{"formula": "Ba2FeRuO6", "sg": "Fm-3m", "xc": "PBEsol", "remark": "other calculations of this phase find no net moment", "total spin moment [μB per formula unit]": 6.32}
{"formula": "Al2SiO5", "sg": "#5", "xc": "r2SCAN", "total spin moment [μB per formula unit]": 0.00}
{"formula": "Th2CH3", "sg": "#164", "xc": "r2SCAN", "total spin moment [μB per formula unit]": 0.00}
{"formula": "SrYRh4", "sg": "#216", "xc": "r2SCAN", "total spin moment [μB per formula unit]": 0.00}
{"formula": "dilithium molybdate", "sg": "#2", "xc": "PBEsol", "total spin moment [μB per formula unit]": 0.00}
{"formula": "Gd3GaO", "sg": "#221", "xc": "LDA+U", "remark": "not the ground state", "total spin moment [μB per formula unit]": 21.65}
{"formula": "silver hexaselenohypodiphosphate", "sg": "#12", "xc": "r2SCAN", "total spin moment [μB per formula unit]": 0.00}
{"formula": "Zr36CrGe17N18", "sg": "#187", "xc": "r2SCAN", "remark": "the magnetic order is undecided", "total spin moment [μB per formula unit]": 4.00}
{"formula": "Th2N2Te", "sg": "#164", "xc": "r2SCAN+rVV10", "total spin moment [μB per formula unit]": 0.00}
{"formula": "LuNiAlSi2", "sg": "#119", "xc": "r2SCAN", "total spin moment [μB per formula unit]": 0.00}
{"formula": "bismuth copper oxysulfide", "sg": "#129", "xc": "r2SCAN", "total spin moment [μB per formula unit]": 0.00}
{"formula": "CaC2-type cerium dicarbide", "xc": "r2SCANh", "remark": "in its own antiferromagnetic order", "total spin moment [μB per formula unit]": 0.00}